LiBH4 in Pnma; r2SCAN; calculated E_g^dir 7.60 eV